Computed values

- Hf4Mo (C2/m): r2SCAN mean Mo–neighbor distance (8 nearest neighbors) 2.896 Å